First-principles data

r²SCAN+rVV10 predicts that tetragonal Nb₂Te(001) surface (P4/nmm) (terminated by Te over Nb) has a workfunction of 3.92 eV.

r²SCAN+rVV10 gives triclinic C₁₂H₈Cl₃NO₂S (P-1) a carbon 2p occupation number per atom of 2.8, a barycentre of the filled part of the C 2p band referenced to the valence band edge Ev of -4.47 eV, a hydrogen 1s occupation number per atom of 0.7, a barycentre of the filled part of the H 1s band referenced to the valence band edge Ev of -5.66 eV, an oxygen 2p occupation number per atom of 4.8 and a barycentre of the filled part of the O 2p band referenced to the valence band edge Ev of -3.18 eV.

r2SCAN predicts that hexagonal Hf₇B₁₀N₂(10-17) surface (P-6m2) has a surface energy σ of 2.84 J/m^2.

r2SCAN predicts that trigonal Ca₃Pt₂Zn₂As₄ (P-3m1) has a Ca 3d contribution to N(EF) in states per eV per Ca atom of 0.16, a Pt 5d contribution to N(EF) in states per eV per Pt atom of 0.53, a Zn 3d contribution to N(EF) in states per eV per Zn atom of 0.002, an As 4s contribution to N(EF) in states per eV per As atom of 0.012 and an As 4p contribution to N(EF) in states per eV per As atom of 0.37.

r2SCAN gives tetragonal RuRh₃In₄ (P4/mmm) an unscreened free-carrier plasma energy ħω_p of 4.07 eV, a minimum principal-axis bare plasma energy ħω_p,min of 3.99 eV, a lowest plasmon energy of 12.86 eV, a solar absorptance αs (opaque) of 46 %, a luminous transmittance of a 10 nm thick film of 29 % and a width of the hyperbolic frequency range of 0.00 eV.

r²SCAN+rVV10 predicts that orthorhombic BiTaCl₈(100) surface (Pnma) has a surface energy σ of 0.09 J/m^2.

r2SCAN gives monoclinic EuPt₂(SO₄)₄ (C2/m) a N(EF) with SOC of 0.44 per eV per atom.

r²SCAN+rVV10 predicts that grumiplucite (Bi₂HgS₄) has a highest lattice vibrational frequency of 353 cm⁻¹, an ωLO,max at Γ of 353 cm⁻¹, an average phonon frequency of 156 cm⁻¹, an equivalent Debye temperature for the first phonon frequency moment of 299 K, a maximum phonon gap width Δω_max of 23 cm⁻¹ and a ZPVE of 29.0 meV/atom.